Formula  Symmetry  System  Functional  Remark  Result
orthorhombic V<sub>2</sub>Mg<sub>3</sub>O<sub>8</sub>  Cmce, No. 64  V 2p, reference: vanadium, in space group 229  r²SCAN  -  core-level binding energy referenced to the VBM 514.56 eV; core-level binding energy shift 2.46 eV; initial-state contribution to the core-level shift 0.27 eV; BE shift due to core-hole screening 2.18 eV
BaGe7P12  R-3  holes  r2SCAN + SOC  The undoped crystal's own electrons and holes change the coefficient by 10 μV/K or more up to 10¹⁸ per cm³ at 900 K, and the second set's often at heavier doping and lower temperature too. Those values hang on the gap, and on giving electrons and holes the same relaxation time. r2SCAN usually makes a gap too narrow. HSE06 gives these bands a gap of 1.62 eV  maximum PF/τ at 300 K with a Seebeck coefficient of at least 100 μV/K in magnitude 9.9 ×10¹⁰ W/(m K² s)
tetragonal InZn<sub>2</sub>AgS<sub>4</sub>  I-42m, No. 121  -  r²SCAN  -  largest linear electro-optic coefficient 2.89 pm/V; maximum n³r 42.4 pm/V; maximum electro-optic figure of merit n³r/ε (ε along the field) 4.64 pm/V
trigonal ZrGa<sub>2</sub>Ba<sub>3</sub>O<sub>8</sub>  P-3m1, No. 164  -  r²SCAN  -  average partial charge on barium by Bader partitioning 1.58 e; average partial charge on gallium by Bader partitioning 1.87 e; average partial charge on zirconium by Bader partitioning 2.65 e; average partial charge on oxygen by Bader partitioning -1.39 e
cubic AlCo<sub>2</sub>Ge  Fm-3m, No. 225  -  r²SCAN  -  volume 11.5 Å³/atom
monoclinic W<sub>2</sub>BaTeO<sub>9</sub>  P2<sub>1</sub>, No. 4  Te<sub>W</sub> center, Wyckoff position 2a (0.28, 0.52, 0.26)  r2SCAN with HSE06 band edges  -  Franck-Condon shift d<sub>FC</sub> for capture of a hole by a center of charge -2 1.37 eV; mean phonon energy ħω for hole capture at q = -2 41 meV; lower bound on the electron–phonon coupling strength (Huang–Rhys S) for hole capture at defect charge -2 33.3; PL FWHM (300 K, hole capture, initial charge -2) 0.69 eV
triclinic NbRbO<sub>3</sub>(010) surface  P-1, No. 2  terminated by a half layer of Rb, with O beneath  r²SCAN  -  vertical relaxation of surface rubidium (negative towards the centre of the slab) 0.12 angstrom
tetragonal Ga<sub>8</sub>Fe<sub>4</sub>Sc  I4/mmm, No. 139  -  r²SCAN  -  magnetic moment per atom 0.63 μB/atom
I4/mmm TaNi2(001) on P63mc GaN(10-10)  -  -  r2SCAN+rVV10  this method failed a lab check: work of separation  interface separation energy 2.78 J/m²
rhombohedral Zr<sub>4</sub>MnS<sub>8</sub>  R-3m, No. 166  -  r²SCAN  -  electronic density of states at the Fermi level N(E<sub>F</sub>) 0.32 per eV per atom
monoclinic Mo<sub>2</sub>ZnO<sub>7</sub>  P2<sub>1</sub>, No. 4  H<sub>i</sub> center  r2SCAN with HSE06 band edges  -  (+/0) level relative to the valence band maximum 3.48 eV; (+/0) level's depth below the conduction band minimum 1.37 eV; (0/-) level relative to the valence band maximum 4.57 eV; (0/-) level's depth below the conduction band minimum 0.28 eV
Sc3Zr2TaN6  C2/m  -  r²SCAN  -  ħω_p (intraband, unscreened) 6.02 eV; unscreened plasma energy (minimum over polarisation directions) 5.35 eV; lowest bulk plasmon energy 2.62 eV; extent of the optically clear region above the plasmon energy 0.04 eV; localized surface plasmon resonance quality factor −ε<sub>1</sub>/ε<sub>2</sub> at 633 nm 3.5; solar absorptivity of the opaque material 27 %
NaGaGeSe2S2  C2  -  PET-OMAD-S (machine-learned potential)  -  bulk modulus K 23 GPa
trigonal In<sub>5</sub>Cu<sub>3</sub>Co<sub>2</sub>  P3m1, No. 156  -  MS-B86bl  -  magnetic moment per atom 0.29 μB/atom
monoclinic NpTl<sub>2</sub>KBr<sub>8</sub>  C2/m, No. 12  -  r2SCAN+rVV10  -  ΔH<sub>f</sub> -1.28 eV atom⁻¹
inverse Heusler CoMn<sub>2</sub>Ge  -  +3.6% strain applied along the [110] axis  TM  doubtful  density of states within about 0.2 eV of the Fermi energy 0.687 states/eV per atom; average band velocity magnitude at E<sub>F</sub> 1.489 10⁵ m/s; spin polarization P close to the Fermi level 99.61 %; maximum local spin moment 2.780 μ_B